[r2SCAN] Cs1 F7 Tl2 (Cmmm, #65): unit cell volume = 347.8 Å³, number of formula units Z = 2
[r2SCAN] Cu2 O4 Ru1 Zn1 (C2/m, #12): volume of the unit cell = 187.5 Å³, number of formula units Z = 2
[PET-OMat-S (machine-learned potential)] B1 Mn1 (Cmcm, #63): unit cell volume (8 atoms) = 66.55 Å³
[PBE] Co2 Nb1 P2 Re1 (Pmn21, #31): cell volume V = 147.9 Å³, number of atoms in the cell = 12, volume per atom = 12.33 Å³
[HSE06] MgHgZn3Se5 (Imm2): unit-cell volume = 498.7 Å³, number of formula units Z = 2
[rSCAN] Mg2 O6 Sn1 Zr1 (Fm-3m, #225): unit cell volume (Z = 4) = 522.7 Å³, volume per atom = 13.07 Å³
[rVV10] NiO (Fm-3m) (remark: not the ground state): volume of the unit cell (8 atoms) = 76.48 Å³
[PBEsol] Co4 Mo1 Nb5 (P4/mmm, #123): volume of the conventional unit cell = 142.5 Å³, number of atoms in the cell = 10
[r2SCAN+rVV10] Mn1 N1 Sb1 U1 (P4/nmm, #129): volume of the unit cell (Z = 2) = 151.5 Å³, volume per atom = 18.94 Å³
[HSE06] Cd2 S3 Se1 Sn1 (P1, #1): cell volume = 188.8 Å³, number of formula units Z = 1
[r2SCAN] ScGa5N6 (P3m1): volume of the conventional unit cell = 142.4 Å³, number of formula units Z = 1
[r2SCAN+rVV10] Ag2 Cd1 Si1 Te4 (I-42m, #121): cell volume (Z = 2) = 495.7 Å³, volume per atom = 30.98 Å³
[r2SCAN] TiWAl2 (P4/mmm): unit cell volume = 62.34 Å³, number of atoms in the cell = 4
[GAM] Co4 Fe1 Zr1 (F-43m, #216): volume of the conventional unit cell = 315.5 Å³, number of formula units Z = 4
[PET-OMAD-S (machine-learned potential)] ZnAgSb (F-43m): unit cell volume = 255.2 Å³, number of formula units Z = 4
[PBE] Li2 Mg1 Pb1 (Fm-3m, #225): unit cell volume (16 atoms) = 317.8 Å³
[PBE] Rh1 Si1 (P21/c, #14): unit cell volume = 107.5 Å³, number of formula units Z = 4
[BLYP] pyrochlore Y2Ti2O7 (Fd-3m, #227): unit cell volume (Z = 8) = 1076 Å³
[r2SCAN+rVV10] C2 O6 Ta1 (C2/m, #12): volume of the unit cell (18 atoms) = 232.0 Å³
[PBEsol] Mn2 Ni1 Zn1 (P4/mmm, #123): unit cell volume = 49.30 Å³, number of formula units Z = 1
[vdW-DF3-opt2] Be2 Cd1 S2 Se1 (Imm2, #44): volume of the conventional unit cell (Z = 2) = 218.8 Å³
[HSE06] C3 Mg2 (C2/m, #12): volume of the unit cell = 108.2 Å³, number of formula units Z = 2
[vdW-DF3-opt2] Cd2 Se1 Te1 (P3m1, #156): unit-cell volume = 128.5 Å³, number of atoms in the cell = 4
[r2SCAN+rVV10] C2 I3 N2 Rb1 (Pmmn, #59): unit-cell volume (16 atoms) = 462.4 Å³
[r2SCAN+rVV10] Cl3 N1 W1 (P-1, #2): cell volume (Z = 4) = 494.2 Å³
[r2SCAN] O6 Pb1 Sc2 Sn1 (P4/mmm, #123): volume of the unit cell = 131.7 Å³, number of formula units Z = 1, volume per atom = 13.17 Å³
[vdW-DF] Cu2 Ga1 In1 Se4 (I-4, #82): unit cell volume = 421.1 Å³, number of formula units Z = 2
[r2SCAN] Ba1 Ga1 Mg1 (P4/nmm, #129): unit-cell volume (6 atoms) = 183.7 Å³
[EAM (force field)] Pt1 Ta8 (I4/mmm, #139): cell volume (18 atoms) = 322.1 Å³
[r2SCAN] cubic perovskite RbPbF3 (Pm-3m, #221): unit cell volume (Z = 1) = 110.4 Å³
[r2SCAN+D3(BJ)-ATM] O3 Sr2 Zn1 (C2/c, #15): unit cell volume = 715.6 Å³, number of formula units Z = 8
[MACE-MPA-0 (machine-learned potential)] Ba3As2P4N8O6 (P-1): volume of the conventional unit cell = 322.0 Å³, number of atoms in the cell = 23